AgPdTlZn in F$\bar{4}$3m, no. 216 by optB86b-vdW -> cell volume V 281.5 Å³, number of atoms in the cell 16, volume per atom 17.59 Å³
NbO$_4$Y in P2$_1$, no. 4 by SevenNet-0 (machine-learned potential) -> cell volume V 150.0 Å³, number of formula units Z 2
ordered In$_{0.5}$Al$_{0.5}$S in I4/mcm, no. 140 by r²SCAN+rVV10 -> cell volume V (16 atoms) 363.7 Å³
CaHf$_4$N$_5$ in I4/m, no. 87 by r²SCAN -> cell volume V 238.6 Å³, number of atoms in the cell 20
AuCa$_2$ClO$_2$ in R$\bar{3}$m, no. 166 by HSE -> cell volume V (hexagonal axes) 343.0 Å³, number of atoms in the cell 18
ZrSnSi2O8 in Pm by rigid-ion Morse (force field) -> cell volume V 204.6 Å³, number of formula units Z 1
Ag$_4$HfZn in F$\bar{4}$3m, no. 216 by SOGGA -> cell volume V 417.4 Å³, number of atoms in the cell 24
MgCu2O3 in P3m1 by RPBE -> cell volume V 149.6 Å³, number of formula units Z 2, volume per atom 12.47 Å³
NbSnTiV in F$\bar{4}$3m, no. 216 by r²SCAN (remark: doubtful) -> cell volume V (Z = 4) 277.3 Å³
Ga$_5$InN$_6$ in R3, no. 146 by MACE-MPA-0 (machine-learned potential) -> cell volume V (hexagonal axes) 442.1 Å³, number of atoms in the cell 36, volume per atom 12.28 Å³
TiMo5 in Cmmm by EAM (force field) -> cell volume V (Z = 2) 190.5 Å³
GeN$_2$Zn in R$\bar{3}$m, no. 166 by HSE -> cell volume V (hexagonal axes, Z = 3) 113.5 Å³
P$_2$PbRb$_4$ in R$\bar{3}$m, no. 166 by BEEF-vdW -> cell volume V (hexagonal axes) 971.4 Å³, number of formula units Z 3
Si in Cmcm, no. 63 by rVV10 -> cell volume V 62.67 Å³, number of atoms in the cell 4
K2NaInAs2 in Ibam by GGA-PBE -> cell volume V 727.4 Å³, number of atoms in the cell 24, volume per atom 30.31 Å³
ClHORb$_2$ in P2$_1$/m, no. 11 by GGA-PBEsol -> cell volume V 235.1 Å³, number of atoms in the cell 10
ordered YSc$_{0.75}$Al$_{0.25}$N$_2$ in P2/m, no. 10 by GGA-PBEsol -> cell volume V 198.4 Å³, number of atoms in the cell 16
Co3Pd in I4/mmm by MACE-MPA-0 (machine-learned potential) -> cell volume V 97.94 Å³, number of atoms in the cell 8
HfP$_3$Y$_2$ in C2/m, no. 12 by r²SCAN -> cell volume V (12 atoms) 250.5 Å³
BiInO3 in P21 by r²SCAN+rVV10 -> cell volume V 462.0 Å³, number of atoms in the cell 30, volume per atom 15.40 Å³
Ag$_7$Cu in C2/m, no. 12 by r²SCAN -> cell volume V (Z = 2) 265.5 Å³, volume per atom 16.60 Å³
Ga$_8$P$_8$Se$_{31}$Te in P1, no. 1 by optB86b-vdW -> cell volume V 1332 Å³, number of formula units Z 1, volume per atom 27.74 Å³
Co$_7$MgO$_8$ in P3m1, no. 156 by rigid-ion Morse (force field) (remark: not the ground state) -> cell volume V 191.8 Å³, number of atoms in the cell 16
AcCeRb$_2$Se$_4$ in P2/m, no. 10 by r²SCAN+rVV10 -> cell volume V (Z = 1) 275.4 Å³
In$_5$LaRh in P4/mmm, no. 123 by LDA -> cell volume V (7 atoms) 158.7 Å³
H$_3$NaSSe in P2$_1$, no. 4 by rev-vdW-DF2 -> cell volume V 210.6 Å³, number of formula units Z 2
HNa$_3$Se in Pm$\bar{3}$m, no. 221 by r²SCAN -> cell volume V 91.00 Å³, number of atoms in the cell 5
AgIrSc$_2$ in Fm$\bar{3}$m, no. 225 by GGA-PBE -> cell volume V (Z = 4) 292.3 Å³
GaO in Immm, no. 71 by GAM -> cell volume V (Z = 4) 116.8 Å³
fcc La in Fm$\bar{3}$m, no. 225 by GGA-PBEsol -> cell volume V 136.3 Å³, number of atoms in the cell 4
CuO$_3$Si in Pnma, no. 62 by r²SCAN -> cell volume V 205.8 Å³, number of atoms in the cell 20
KBa2O6I in R-3 by MACE-MPA-0 (machine-learned potential) -> cell volume V (hexagonal axes) 507.6 Å³, number of formula units Z 3, volume per atom 16.92 Å³